Computed values

According to r2SCAN, AgRhF6 [P2_1/c] has an isochoric heat capacity (50 K) of 43.2 J/(mol K), an isochoric heat capacity (100 K) of 88.0 J/(mol K), an isochoric heat capacity (200 K) of 141.6 J/(mol K), an isochoric heat capacity (298 K) of 166.4 J/(mol K), an isochoric heat capacity (600 K) of 189.6 J/(mol K) and an isochoric heat capacity (1000 K) of 196.0 J/(mol K).

At the r2SCAN level, Na6CoS4 [P6_3mc] shows an isochoric heat capacity (50 K) of 68 J/(mol K), an isochoric heat capacity (100 K) of 167 J/(mol K), an isochoric heat capacity (200 K) of 238 J/(mol K), an isochoric heat capacity (298 K) of 256 J/(mol K), an isochoric heat capacity (600 K) of 270 J/(mol K) and an isochoric heat capacity (1000 K) of 273 J/(mol K).

At the r2SCAN+U level, KBaFeO3 [Cmce] shows an isochoric heat capacity (50 K) of 37.8 J/(mol K), an isochoric heat capacity (100 K) of 76.8 J/(mol K), an isochoric heat capacity (200 K) of 112.2 J/(mol K), an isochoric heat capacity (298 K) of 127.8 J/(mol K), an isochoric heat capacity (600 K) of 142.8 J/(mol K) and an isochoric heat capacity (1000 K) of 147.0 J/(mol K).

Experimentally, Ca(OH)2 (P-3m1) has a heat capacity of 84.52 J/(mol K) (298 K). At the r2SCAN level, slaked lime-II (Ca(OH)2) shows an isochoric heat capacity (50 K) of 8.0 J/(mol K), an isochoric heat capacity (100 K) of 31.0 J/(mol K), an isochoric heat capacity (200 K) of 61.5 J/(mol K), an isochoric heat capacity (298 K) of 77.5 J/(mol K), an isochoric heat capacity (600 K) of 97.0 J/(mol K) and an isochoric heat capacity (1000 K) of 106.0 J/(mol K).